DFT results

cubic potassium molybdenum chloride K3MoCl6 (Fm-3m) / PBE (remark: another spin order may be lower) / total magnetic moment 3.0 μB per formula unit
cuspidine-type Gd4Ga2O9 / HSE06 (remark: the magnetic order is undecided) / magnetic moment 0.00 μB/formula unit
monoclinic vanadium tungsten oxide V2W3O14 (P2/c) / r2SCAN+U / magnetic moment 0.00 μB per formula unit
hexagonal titanium gallium carbide Ti4GaC2 (P63/mmc) / r2SCAN+rVV10 / net magnetic moment per formula unit 0.00 μB
monoclinic nickel tin germanide Ni10SnGe (C2/m) / PBEsol (remark: another spin order may be lower) / net moment per formula unit 1.57 μB
Ca2AuSb (Fm-3m) / r2SCAN+rVV10 / net moment 0.00 μB per formula unit
hexagonal Li-Au compound Li3Au (P63/mmc) / r2SCAN / magnetic moment 0.00 μB/formula unit
tetragonal uranium rhodium silicide URh2Si2 (I4/mmm) / HSEsol / total magnetic moment per formula unit 0.00 μB
cubic Cr-Sn compound CrSn4 (Im-3m) / GAM (remark: another spin order may be lower) / magnetic moment per formula unit 3.28 μB
rhombohedral lithium beryllium fluoride LiBeF3 (R-3c) / r2SCAN / total spin moment 0.00 μB/formula unit
triclinic sodium silver cadmium bromide Na2AgCdBr6 (P1) / r2SCAN+rVV10 / total magnetic moment 0.00 μB per formula unit
monoclinic W-Co-Ni compound WCoNi4 (C2/m) / r2SCAN / total spin moment 3.09 μB per formula unit
tetragonal KNaCa2Re2O10 (P4/nmm) / r2SCAN / total spin moment per formula unit 0.00 μB
orthorhombic Na3Dy4CuPd24O32 (Imm2) / r2SCAN (remark: 4f moments left out) / magnetic moment 0.00 μB per formula unit
orthorhombic chromium iron telluride CrFeTe2 (Imm2) / AM05 (remark: another spin order may be lower) / magnetic moment per formula unit 6.29 μB
triclinic rubidium neodymium tantalum oxide RbNdTa2O6 (P1) / r2SCAN (remark: 4f moments left out; the magnetic order is undecided) / magnetic moment 0.08 μB/formula unit
rhombohedral lanthanum dysprosium aluminum oxide LaDyAl2O6 (R32) / r2SCAN (remark: 4f moments left out) / magnetic moment per formula unit 0.00 μB
Sr2InMnO5 (Ima2) / PBE+U / magnetic moment per formula unit 0.00 μB
triclinic Ru-Pt-Ga compound Ru3Pt3Ga (P1) / r2SCAN / total magnetic moment 0.00 μB/formula unit
monoclinic indium gallium nitride InGa7N8 (Cm) / r2SCAN / net magnetic moment 0.00 μB/formula unit
cubic sodium barium niobium oxide NaBaNb2O6 (Fm-3m) / r2SCAN / magnetic moment 0.00 μB/formula unit
orthorhombic cobalt uranium oxide Co3U2O8 (Pnnm) / r2SCAN+U / total magnetic moment per formula unit 0.00 μB
tetragonal Nb-Cr-Cu compound Nb4Cr3Cu3 (P4/nmm) / r2SCAN / net magnetic moment 0.00 μB per formula unit
monoclinic barium yttrium cobalt oxide Ba6Y2Co4O15 (C2) / r2SCAN / magnetic moment 0.00 μB/formula unit
monoclinic Sr-La-Al compound SrLaAl (P21/m) / r2SCAN (remark: the magnetic order is undecided) / total spin moment 0.11 μB per formula unit
rhombohedral cesium gold telluride CsAuTe (R-3) / r2SCAN+rVV10 / net magnetic moment 0.00 μB/formula unit
thiospinel NiFe2S4 / r2SCAN / net moment 0.00 μB/formula unit
Mg2Pt3Ge (R-3m) / r2SCAN / magnetic moment per formula unit 0.00 μB
tetragonal Ni-Pt-Ga compound Ni2PtGa (P4/mmm) / r2SCAN / net moment per formula unit 1.0 μB
Mn6C2O (P42/mnm) / PBEsol (remark: another spin order may be lower) / total spin moment 12.05 μB per formula unit
cubic Mg-Cu-Zn compound Mg2Cu3Zn (P4332) / r2SCAN / total spin moment 0.00 μB/formula unit
MnPd7 (R-3m) / OFR2 / total magnetic moment 0.00 μB per formula unit